Task: estimate the r2SCAN result for tetragonal MoSrO₄ [#141].
Answer: total spin moment 0.00 μB per formula unit

Q: What does BLYP give for C40 NbSi₂?
A: The total spin moment is 0.00 μB/formula unit.

Q: What does PBEsol give for orthorhombic LaFe₂O [#74] (remark: another spin order may be lower)?
A: The net moment per formula unit is 0.55 μB.

Task: estimate the r2SCAN result for AgGeTeO6 [C2].
Answer: total spin moment 0.00 μB/formula unit